First-principles data

## Sc(OH)3 in R-3
r²SCAN results
electrons per atom (filled shells, Sc 3d): 1.1
band centre from the valence band top (filled shells, Sc 3d): -2.22 eV
electrons per atom (filled shells, O 2p): 5.0
band centre from the valence band top (filled shells, O 2p): -2.04 eV
electrons per atom (filled shells, H 1s): 0.3
band centre from the valence band top (filled shells, H 1s): -4.74 eV

## YMn2Si3 in Cmcm
r²SCAN results
electrons per atom (filled shells, Y 4d): 2.2
band centre from the Fermi level (filled shells, Y 4d): -2.72 eV
electrons per atom (filled shells, Mn 3d): 6.1
band centre from the Fermi level (filled shells, Mn 3d): -2.18 eV
electrons per atom (filled shells, Si 3p): 2.9
band centre from the Fermi level (filled shells, Si 3p): -4.22 eV

## C6H11ClNO2Rh in P-1
r2SCAN+rVV10 results
electrons per atom (filled shells, N 2p): 3.8
band centre from the valence band top (filled shells, N 2p): -5.54 eV
electrons per atom (filled shells, H 1s): 0.7
band centre from the valence band top (filled shells, H 1s): -5.09 eV
electrons per atom (filled shells, Rh 4d): 7.9
band centre from the valence band top (filled shells, Rh 4d): -2.00 eV

## Rb3K4AgCl8 in C2/m
r2SCAN+rVV10 results
electrons per atom (filled shells, Rb 4p): 6.0
band centre from the valence band top (filled shells, Rb 4p): -9.09 eV
electrons per atom (filled shells, K 3p): 6.0
band centre from the valence band top (filled shells, K 3p): -11.89 eV
electrons per atom (filled shells, Ag 4d): 10
band centre from the valence band top (filled shells, Ag 4d): -1.29 eV

## Tl3Cu2PdF9 in C2
r2SCAN+U results
electrons per atom (filled shells, Tl 6s): 1.9
band centre from the valence band top (filled shells, Tl 6s): -2.29 eV
electrons per atom (filled shells, Tl 6p): 0.5
band centre from the valence band top (filled shells, Tl 6p): -3.71 eV
electrons per atom (filled shells, Cu 3d): 9.1
band centre from the valence band top (filled shells, Cu 3d): -3.56 eV

## GdTa3O9 in C2/m
r²SCAN results
electrons per atom (filled shells, O 2p): 4.9
band centre from the valence band top (filled shells, O 2p): -2.74 eV

## Y2Ir2Ga3 in C2/m
r²SCAN results
electrons per atom (filled shells, Y 4d): 2.0
band centre from the Fermi level (filled shells, Y 4d): -2.77 eV
electrons per atom (filled shells, Ir 5d): 8.1
band centre from the Fermi level (filled shells, Ir 5d): -2.88 eV
electrons per atom (filled shells, Ga 4s): 1.1
band centre from the Fermi level (filled shells, Ga 4s): -7.02 eV

## Sr4AgZn in P4/mmm
r²SCAN results
electrons per atom (filled shells, Ag 4d): 9.9
band centre from the Fermi level (filled shells, Ag 4d): -4.84 eV
electrons per atom (filled shells, Zn 3d): 10
band centre from the Fermi level (filled shells, Zn 3d): -7.17 eV

## CH3O4PZn in R-3
r2SCAN+rVV10 results
electrons per atom (filled shells, Zn 3d): 10
band centre from the valence band top (filled shells, Zn 3d): -3.81 eV
electrons per atom (filled shells, H 1s): 0.6
band centre from the valence band top (filled shells, H 1s): -5.71 eV
electrons per atom (filled shells, C 2p): 3.0
band centre from the valence band top (filled shells, C 2p): -4.74 eV

## La2YSn in P4/mmm
r²SCAN results
electrons per atom (filled shells, Sn 5s): 1.3
band centre from the Fermi level (filled shells, Sn 5s): -7.28 eV
electrons per atom (filled shells, Sn 5p): 3.0
band centre from the Fermi level (filled shells, Sn 5p): -2.05 eV

## Pd2Cu2P in Ccc2
r²SCAN results
electrons per atom (filled shells, Pd 4d): 9.3
band centre from the Fermi level (filled shells, Pd 4d): -3.08 eV
electrons per atom (filled shells, Cu 3d): 9.7
band centre from the Fermi level (filled shells, Cu 3d): -2.96 eV
electrons per atom (filled shells, P 3p): 3.9
band centre from the Fermi level (filled shells, P 3p): -5.13 eV

## Sr4BiSbO in Cmcm
r2SCAN+rVV10 results
electrons per atom (filled shells, Sb 5p): 5.0
band centre from the valence band top (filled shells, Sb 5p): -1.27 eV
electrons per atom (filled shells, O 2p): 5.4
band centre from the valence band top (filled shells, O 2p): -3.20 eV

## RbVO(SO4)2 in P2_12_12_1
r²SCAN results
electrons per atom (filled shells, Rb 4p): 6.0
band centre from the valence band top (filled shells, Rb 4p): -7.75 eV
electrons per atom (filled shells, V 3d): 2.9
band centre from the valence band top (filled shells, V 3d): -3.63 eV
electrons per atom (filled shells, S 3p): 1.2
band centre from the valence band top (filled shells, S 3p): -5.93 eV

## (H3O)Br·3H2O in P21
r2SCAN+rVV10 results
electrons per atom (filled shells, O 2p): 5.0
band centre from the valence band top (filled shells, O 2p): -4.75 eV
electrons per atom (filled shells, H 1s): 0.4
band centre from the valence band top (filled shells, H 1s): -7.49 eV
electrons per atom (filled shells, Br 4p): 5.6
band centre from the valence band top (filled shells, Br 4p): -0.57 eV

## TaCrGaC in P-3m1
r²SCAN results
electrons per atom (filled shells, Ta 5d): 3.9
band centre from the Fermi level (filled shells, Ta 5d): -3.66 eV
electrons per atom (filled shells, Cr 3d): 4.9
band centre from the Fermi level (filled shells, Cr 3d): -2.44 eV
electrons per atom (filled shells, Ga 4s): 1.2
band centre from the Fermi level (filled shells, Ga 4s): -6.42 eV

## Sr2Ca2Ni3C5 in C2/m
r²SCAN results
electrons per atom (filled shells, Ni 3d): 8.8
band centre from the Fermi level (filled shells, Ni 3d): -2.12 eV
electrons per atom (filled shells, C 2p): 3.5
band centre from the Fermi level (filled shells, C 2p): -4.75 eV

## Cs3Fe2Br9 in P6_3/mmc
r2SCAN+U+rVV10 results
electrons per atom (filled shells, Cs 5p): 6.0
band centre from the valence band top (filled shells, Cs 5p): -6.58 eV
electrons per atom (filled shells, Fe 3d): 5.9
band centre from the valence band top (filled shells, Fe 3d): -5.74 eV
electrons per atom (filled shells, Br 4p): 5.6
band centre from the valence band top (filled shells, Br 4p): -1.43 eV

## TlNiPaS3 in Cmcm
r²SCAN results
electrons per atom (filled shells, Pa 5f): 1.7
band centre from the valence band top (filled shells, Pa 5f): -1.84 eV
electrons per atom (filled shells, S 3p): 4.4
band centre from the valence band top (filled shells, S 3p): -3.85 eV

## Na4CaGe2Se6 in C2
r2SCAN+rVV10 results
electrons per atom (filled shells, Ge 4s): 1.3
band centre from the valence band top (filled shells, Ge 4s): -8.86 eV
electrons per atom (filled shells, Ge 4p): 2.4
electrons per atom (filled shells, Se 4p): 4.9
band centre from the valence band top (filled shells, Se 4p): -1.52 eV

## Y3Fe6Al2 in Im-3m
r²SCAN results
electrons per atom (filled shells, Y 4d): 2.3
band centre from the Fermi level (filled shells, Y 4d): -1.95 eV
electrons per atom (filled shells, Fe 3d): 6.7
band centre from the Fermi level (filled shells, Fe 3d): -2.47 eV
electrons per atom (filled shells, Al 3p): 2.6
band centre from the Fermi level (filled shells, Al 3p): -2.71 eV

## Sc2In3NpSe6 in C2/m
r2SCAN+rVV10 results
electrons per atom (filled shells, Sc 3d): 1.6
electrons per atom (filled shells, In 5s): 1.8
band centre from the valence band top (filled shells, In 5s): -3.80 eV
electrons per atom (filled shells, In 5p): 1.0
electrons per atom (filled shells, Np 6d): 2.0
electrons per atom (filled shells, Np 5f): 4.2

## CdF2·2H2O in C2/m
r2SCAN+rVV10 results
electrons per atom (filled shells, Cd 4d): 10
band centre from the valence band top (filled shells, Cd 4d): -5.07 eV
electrons per atom (filled shells, O 2p): 5.1
band centre from the valence band top (filled shells, O 2p): -2.97 eV
electrons per atom (filled shells, H 1s): 0.3
band centre from the valence band top (filled shells, H 1s): -6.22 eV

## Mg7TiH16 in Fm-3m
r²SCAN results
electrons per atom (filled shells, Ti 3d): 3.1
band centre from the Fermi level (filled shells, Ti 3d): -2.29 eV
electrons per atom (filled shells, H 1s): 1.6
band centre from the Fermi level (filled shells, H 1s): -5.39 eV

## Cu3Co9O16 in Cm
r2SCAN+U results
electrons per atom (filled shells, Cu 3d): 9.1
band centre from the valence band top (filled shells, Cu 3d): -3.97 eV
electrons per atom (filled shells, Co 3d): 7.2
band centre from the valence band top (filled shells, Co 3d): -2.23 eV
electrons per atom (filled shells, O 2p): 5.0
band centre from the valence band top (filled shells, O 2p): -3.72 eV

## ordered TiGa1.5Al0.5 in Cmmm
r²SCAN results
electrons per atom (filled shells, Al 3p): 2.1
band centre from the Fermi level (filled shells, Al 3p): -4.30 eV

## B3N3H3F3 in R-3c
r2SCAN+rVV10 results
electrons per atom (filled shells, F 2p): 5.5
band centre from the valence band top (filled shells, F 2p): -4.80 eV

## CuZnPtO4 in Imma
r2SCAN+U results
electrons per atom (filled shells, Cu 3d): 9.2
band centre from the valence band top (filled shells, Cu 3d): -3.57 eV
electrons per atom (filled shells, Zn 3d): 9.9
band centre from the valence band top (filled shells, Zn 3d): -5.41 eV
electrons per atom (filled shells, Pt 5d): 7.6
band centre from the valence band top (filled shells, Pt 5d): -3.86 eV

## AuCr(SO4)2 in C2/m
r2SCAN+U results
electrons per atom (filled shells, O 2p): 4.9
band centre from the valence band top (filled shells, O 2p): -4.57 eV

## NbSbO4 in Pna21
r²SCAN results
electrons per atom (filled shells, O 2p): 4.9
band centre from the valence band top (filled shells, O 2p): -2.96 eV

## K4Ba2GeSb4 in Cc
r2SCAN+rVV10 results
electrons per atom (filled shells, Ge 4p): 2.7
electrons per atom (filled shells, Sb 5s): 1.7
band centre from the valence band top (filled shells, Sb 5s): -8.06 eV
electrons per atom (filled shells, Sb 5p): 4.4
band centre from the valence band top (filled shells, Sb 5p): -1.13 eV

## C14H12ClCuN2O4 in C2/c
r2SCAN+rVV10 results
electrons per atom (filled shells, N 2p): 3.2
band centre from the valence band top (filled shells, N 2p): -5.78 eV
electrons per atom (filled shells, H 1s): 0.6
band centre from the valence band top (filled shells, H 1s): -6.84 eV
electrons per atom (filled shells, Cu 3d): 9.7
band centre from the valence band top (filled shells, Cu 3d): -0.91 eV

## Ba3Pb2Cl10 in R-3m
r2SCAN+rVV10 results
electrons per atom (filled shells, Ba 5p): 6.0
band centre from the valence band top (filled shells, Ba 5p): -10.64 eV
electrons per atom (filled shells, Pb 6s): 2.0
band centre from the valence band top (filled shells, Pb 6s): -5.67 eV
electrons per atom (filled shells, Pb 6p): 1.2
electrons per atom (filled shells, Cl 3p): 5.7